With r2SCAN+rVV10, we obtain for Rb2SrPb2S4 [C2/m] an energy above hull of 40 meV/atom, a cohesive energy of 3.72 eV/atom, a density of 4.75 g/cm³ and a formation energy with spin-orbit coupling of -1.228 eV/atom.
With r2SCAN+rVV10, we obtain for CsPaTe2Cl [P21/m] an energy above hull of 22 meV/atom, a cohesive energy of 4.34 eV/atom, a density of 5.47 g/cm³ and a formation energy with spin-orbit coupling of -1.545 eV/atom.
With r2SCAN+rVV10, we obtain for RbLiMnTe2 [I-4m2] an energy above hull of 0.0 meV/atom, a cohesive energy of 3.24 eV/atom, a density of 4.44 g/cm³ and a formation energy with spin-orbit coupling of -1.052 eV/atom.
With r2SCAN+rVV10, we obtain for monoclinic Pb3Te2I2 [C2/m] an energy above hull of 27 meV/atom, a cohesive energy of 3.03 eV/atom, a density of 6.94 g/cm³ and a formation energy with spin-orbit coupling of -0.479 eV/atom.
Calculations on monoclinic RbTl2MoF6 [P2_1/c] with r2SCAN+U yield an energy above hull of 0.0 meV/atom, a density of 5.96 g/cm³ and a formation energy with spin-orbit coupling of -2.494 eV/atom.
With r²SCAN, we obtain for NaLi3Np2S6 [C2/m] an energy above hull of 43 meV/atom, a cohesive energy of 4.37 eV/atom, a density of 4.74 g/cm³ and a formation energy with spin-orbit coupling of -1.677 eV/atom.
Calculations on Y3NS3 [Pnma] with r²SCAN yield an energy above hull of 9 meV/atom, a cohesive energy of 6.01 eV/atom and a density of 4.25 g/cm³.
With r2SCAN+U, we obtain for tetragonal Ca3Fe2Hf2SiO12 [I4_1/acd] an energy above hull of 0.0 meV/atom, a density of 5.38 g/cm³ and a formation energy with spin-orbit coupling of -3.153 eV/atom.
Calculations on monoclinic SeS2 [C2] with r2SCAN+rVV10 yield an energy above hull of 49 meV/atom, a cohesive energy of 2.90 eV/atom and a density of 3.12 g/cm³.
With r2SCAN+rVV10, we obtain for orthorhombic Rb8Sb2Se [Immm] an energy above hull of 12 meV/atom, a cohesive energy of 2.07 eV/atom, a density of 3.56 g/cm³ and a formation energy with spin-orbit coupling of -0.709 eV/atom.
With r2SCAN+rVV10, we obtain for monoclinic YIn3Br6 [P2_1/c] an energy above hull of 32 meV/atom, a cohesive energy of 3.40 eV/atom and a density of 4.47 g/cm³.
With r2SCAN+rVV10, we obtain for trigonal Cs3Eu2Cl9 [P-3m1] an energy above hull of 32 meV/atom, a cohesive energy of 3.73 eV/atom and a density of 3.73 g/cm³.